Compound, Space group, Method, Result
Y2AlSi2, Immm, PBE, total magnetic moment 0.00 μB/formula unit
Ca2Al2(B2O5)(BO3)2, P-1, r²SCAN, magnetic moment 0.00 μB per formula unit